Computed values

Formula  Symmetry  Functional  DOS at E_F [per eV per atom]
Y2NiPt3In2  P3m1, No. 156  DFT-r2SCAN  0.60
Mo2RuSi  Immm  DFT-r2SCAN  0.52
Cu7Zn  Fm-3m, No. 225  DFT-r2SCAN  0.30
BaMg2Ir  Cmcm  DFT-r2SCAN  0.56
MoNiPt2  I4/mmm  DFT-r2SCAN  0.69
Hf2Zr3Al  Pmc21, No. 26  DFT-r2SCAN  0.99
MnCo3H4  Pm-3m, No. 221  DFT-r2SCAN  0.24
Sc2TaPt9  P4/mmm, No. 123  DFT-r2SCAN  0.32
YCu4ZnGa2  R-3m  DFT-r2SCAN  0.38
Ce8CoGa3  P63mc, No. 186  DFT-r2SCAN  1.38
NiAgZn4  C2/m, No. 12  DFT-r2SCAN  0.28
LaSeS  I4/mmm, No. 139  DFT-r2SCAN  0.17
Hf2Ru3Ga  P4/mmm, No. 123  DFT-r2SCAN  0.34
Ba5In5Sn  P-6m2, No. 187  DFT-r2SCAN  0.33
La3ScNi8  R3m  DFT-r2SCAN  0.51
Pd2SnBi  Pmmn  DFT-r2SCAN  0.47
Sc4CoZn  F-43m, No. 216  DFT-r2SCAN  0.81
Ta3O2  Aem2, No. 39  DFT-r2SCAN  0.049
Sr3Ag7Ga2  R-3m  DFT-r2SCAN  0.53
TiCoPtIn  F-43m, No. 216  DFT-r2SCAN  0.24
YAl2  P63/mmc, No. 194  DFT-r2SCAN  0.60
Nb4Ga2N  Pbam  DFT-r2SCAN  0.42
BaCa2YAu4  R-3m, No. 166  DFT-r2SCAN  0.60
La3Co4Si4  Immm, No. 71  DFT-r2SCAN  0.70